DFT results

Task: estimate the Eliashberg theory (on r2SCAN's linear response, with PBEsol's spin-orbit correction) result for tetragonal Sc₇Sn₃N₂ (I4/mmm).
Answer: γ (r2SCAN, with SOC correction if any) 18.96 mJ/(mol K²), anisotropic Eliashberg T_c (r2SCAN, with any spin-orbit correction) 0.0 K, electron-phonon coupling parameter λ_el-ph 0.26, T_c from the isotropic Eliashberg equations using r2SCAN with any SOC correction applied 0.0 K, product λ⟨ω²⟩ of EPC constant and mean square phonon frequency in r2SCAN, with any SOC correction 229 meV² and logarithmically averaged phonon energy ħω_log 25.0 meV

Task: estimate the r2SCAN with the coupling to phonons result for tetragonal Ti₅ON₄ (I4/m) (spin-orbit: if heavy).
Answer: γ (r2SCAN, with SOC correction if any) 14.43 mJ/(mol K²)

Q: What does Eliashberg theory (on r2SCAN's linear response, with PBEsol's spin-orbit correction) give for tetragonal W₃B₂ (P4/mbm)?
A: The γ (r2SCAN, with SOC correction if any) is 8.66 mJ/(mol K²), the anisotropic Eliashberg T_c (r2SCAN, with any spin-orbit correction) is 7.2 K, the electron-phonon coupling parameter λ_el-ph is 0.75, the T_c from the isotropic Eliashberg equations using r2SCAN with any SOC correction applied is 7.0 K, the r2SCAN pairing gap variation over the Fermi surface, with spin-orbit correction if any is 22 % and the defect-free London length λ_L calculated with r2SCAN, including the spin-orbit correction if any is 46 nm.